First-principles data

AgIn2 with Cu on 2 of 8 Ag sites and Ga on 3 of 16 In sites was studied in DFT-r2SCAN, where its volume change on forming from the elements equals -4.43 %, its heat of formation equals -0.00932 eV/atom and its energy above competing phases equals 0.041 eV/atom.

Within DFT-r2SCAN, NiSb<sub>2</sub> alloyed with Pt at 2 of 8 Ni positions is found to have a volume change on forming from the elements of -12.53 %, a heat of formation of -0.2696 eV/atom and an energy above competing phases of 0.0092 eV/atom.

Au2Al with Ag on 2 of 16 Au sites was studied in DFT-r2SCAN, where its volume change on forming from the elements equals -2.89 %, its heat of formation equals -0.297 eV/atom and its energy above competing phases equals 0.0081 eV/atom.

PtIn2 with Sn on 1 of 14 In sites was studied in DFT-r2SCAN, where its volume change on forming from the elements equals -3.44 %, its heat of formation equals -0.608 eV/atom and its energy above competing phases equals -0.0068 eV/atom.

Ni<sub>3</sub>Ga<sub>4</sub> with 12/24 substitution of Ni atoms by Cu and 16/32 substitution of Ga atoms by Al was studied in DFT-r2SCAN, where its volume change on forming from the elements equals -8.41 %, its heat of formation equals -0.340 eV/atom and its energy above competing phases equals 0.033 eV/atom.

Ni<sub>3</sub>Al<sub>4</sub> alloyed with Ag at 10 of 24 Ni positions was studied in DFT-r2SCAN (remark: it fails the test of stability), where its volume change on forming from the elements equals -0.917 %, its heat of formation equals -0.350 eV/atom and its energy above competing phases equals 0.060 eV/atom.

Pd13Ga5 with Sb on 3 of 10 Ga sites was studied in DFT-r2SCAN, where its volume change on forming from the elements equals -11.0 %, its heat of formation equals -0.519 eV/atom and its energy above competing phases equals 0.019 eV/atom.

Within DFT-r2SCAN, Cu<sub>3</sub>Sn alloyed with Zn at 1 of 10 Sn positions is found to have a volume change on forming from the elements of -8.74 %, a heat of formation of -0.00517 eV/atom and an energy above competing phases of 0.024 eV/atom.

Within DFT-r2SCAN, Pd<sub>3</sub>Sn alloyed with Bi at 2 of 5 Sn positions is found to have a volume change on forming from the elements of -13.2 %, a heat of formation of -0.418 eV/atom and an energy above competing phases of 0.0068 eV/atom.

Within DFT-r2SCAN, Ag<sub>3</sub>Sn alloyed with In at 3 of 6 Sn positions is found to have a volume change on forming from the elements of -5.69 %, a heat of formation of -0.0346 eV/atom and an energy above competing phases of -0.0052 eV/atom.

Au5Zn8 with Pt on 5 of 10 Au sites and Pb on 2 of 16 Zn sites was studied in DFT-r2SCAN (remark: it fails the test of stability), where its volume change on forming from the elements equals -2.31 %, its heat of formation equals -0.279 eV/atom and its energy above competing phases equals 0.091 eV/atom.

Within DFT-r2SCAN, the compound AgIn<sub>2</sub> is found to have a volume change on forming from the elements of -3.84 %, a heat of formation of -12.63 kJ/mol and an energy above competing phases of -4.8 kJ/mol.

the compound PtBi<sub>2</sub> was studied in DFT-r2SCAN, where its volume change on forming from the elements equals -11.4 %, its heat of formation equals -80.1 kJ/mol, its energy above competing phases equals -26.4 kJ/mol, its Young's modulus equals 96.9 GPa, its bulk modulus equals 90 GPa and its shear modulus equals 37 GPa.

CuSn alloyed with Al at 2 of 10 Sn positions was studied in DFT-r2SCAN (remark: it fails the test of stability), where its volume change on forming from the elements equals -2.86 %, its heat of formation equals -0.0444 eV/atom and its energy above competing phases equals 0.059 eV/atom.

Pd5Al with Zn on 8 of 20 Pd sites and Sb on 1 of 4 Al sites was studied in DFT-r2SCAN (remark: it fails the test of stability), where its volume change on forming from the elements equals -6.47 %, its heat of formation equals -0.595 eV/atom and its energy above competing phases equals 0.077 eV/atom.

Within DFT-r2SCAN, the compound Au<sub>5</sub>Sn is found to have a volume change on forming from the elements of -4.27 %, a heat of formation of -16.14 kJ/mol and an energy above competing phases of 21.0 kJ/mol.